With r²SCAN+rVV10, we obtain for TlGeI2Cl (space group Cc) a volume of the conventional unit cell of 712.2 Å³, a number of formula units Z of 4 and a volume per atom of 35.61 Å³.
With AM05, we obtain for c-BN a volume of the conventional unit cell of 46.80 Å³ and a number of atoms in the cell of 8.